| compound | space group | functional | remark | result |
|---|---|---|---|---|
| trigonal InGa3NSb3 | P3m1 | DFT (PBEsol) | - | unit cell volume 203.7 Å³; number of atoms in the cell 8 |
| PbSnSSe | R3m | DFT (PBE) | - | volume of the conventional unit cell (hexagonal axes) 329.5 Å³; number of atoms in the cell 12 |
| MgHgSe2 | C2/m | SG4 | - | unit-cell volume 189.7 Å³; number of atoms in the cell 8 |
| rhombohedral HfZrTaSe6 | R3 | r2SCAN+D3(BJ) | - | volume of the unit cell (hexagonal axes, Z = 3) 648.1 Å³ |
| orthorhombic WVN2 | Pmm2 | SCAN | - | cell volume V (4 atoms) 37.28 Å³ |
| trigonal Li2Ca8O9 | P-3m1 | DFT (r2SCAN) | - | conventional cell volume (57 atoms) 735.3 Å³ |
| monoclinic KBi2CuS4 | P21/m | DFT (r2SCAN) | - | volume of the unit cell (Z = 2) 405.6 Å³ |
| hexagonal Ta2ZrN3 | P-62c | LAK | - | conventional cell volume (12 atoms) 147.8 Å³; volume per atom 12.32 Å³ |
| cubic MgZnNa2F6 | Fm-3m | PET-MAD-S 1.6 (machine-learned potential) | - | cell volume 485.7 Å³; number of atoms in the cell 40; volume per atom 12.14 Å³ |
| hexagonal U2Fe3Si | P63/mmc | DFT (PBEsol) | - | unit cell volume 163.2 Å³; number of formula units Z 2; volume per atom 13.60 Å³ |
| hexagonal GdAl3C3 | P63/mmc | DFT (r2SCAN) | - | conventional cell volume 177.5 Å³; number of atoms in the cell 14; volume per atom 12.68 Å³ |
| CaSc2Si2O8 | P-3c1 | DFT (PBE) | - | volume of the conventional unit cell (Z = 2) 387.6 Å³; volume per atom 14.91 Å³ |
| monoclinic Li4Ni3FeO8 | C2/m | DFT (r2SCAN) | - | cell volume V 272.0 Å³; number of formula units Z 2; volume per atom 8.500 Å³ |
| rhombohedral Ba2BiNbO6 | R-3 | hybrid DFT (HSE06) | - | unit cell volume (hexagonal axes) 469.5 Å³; number of formula units Z 3; volume per atom 15.65 Å³ |
| trigonal SiC (silicon carbide) | P-3m1 | DFT (r2SCAN) | - | volume of the unit cell 167.8 Å³; number of atoms in the cell 16 |
| orthorhombic Y12Ni5Sn | Immm | DFT (r2SCAN) | - | conventional cell volume (Z = 2) 896.8 Å³ |
| orthorhombic BaZrTe3 | Cmmm | DFT (r2SCAN) | - | unit cell volume (20 atoms) 728.0 Å³; volume per atom 36.40 Å³ |
| orthorhombic YLaAl2Si2 | Imm2 | DFT (PBE) | - | volume of the conventional unit cell (Z = 2) 259.4 Å³ |
| Heusler HoPd2Sn | - | DFT (r2SCAN) | - | unit cell volume 303.8 Å³; number of formula units Z 4; volume per atom 18.99 Å³ |
| tetragonal NaCaBi2 | P4/mmm | DFT (r2SCAN) | - | volume of the unit cell (Z = 1) 116.4 Å³; volume per atom 29.11 Å³ |
| orthorhombic Na2PbSb2 | Ibam | DFT (r2SCAN) | - | unit-cell volume (20 atoms) 696.4 Å³ |
| monoclinic Cu2Mn2TeO6 | C2/m | DFT (r2SCAN) | not the ground state | volume of the conventional unit cell (Z = 2) 305.6 Å³ |
| monoclinic In4GeO8 | C2/m | DFT (LDA) | - | volume of the conventional unit cell (Z = 2) 335.6 Å³ |
| SrPbTi2O6 | Imm2 | DFT (PBEsol) | - | unit-cell volume (Z = 2) 241.4 Å³; volume per atom 12.07 Å³ |
| tetragonal SrIr4Si3 | P4/mmm | DFT (r2SCAN) | - | cell volume V (8 atoms) 132.6 Å³ |
| LaAuGa6 | P4/mmm | r2SCAN-L | - | conventional cell volume (Z = 1) 159.3 Å³ |
| tetragonal Co3Pt5 | P4/mmm | DFT (LDA) | - | unit cell volume (8 atoms) 105.3 Å³ |
| tetragonal Pb4SnSe5 | I4/mmm | RPBE | - | volume of the unit cell (Z = 2) 628.7 Å³ |
| hexagonal SrInGe | P63/mmc | DFT (r2SCAN) | - | unit-cell volume (12 atoms) 338.4 Å³ |
| InGaBi2 | C2/m | r2SCAN+rVV10 | - | cell volume V 445.0 Å³; number of atoms in the cell 16 |
| HfZrO4 (HZO) | Pc | DFT (PBE) | - | unit-cell volume 137.2 Å³; number of atoms in the cell 12 |
| monoclinic SrGe2Br6 | C2/m | rev-vdW-DF2 | - | cell volume V (Z = 2) 576.0 Å³ |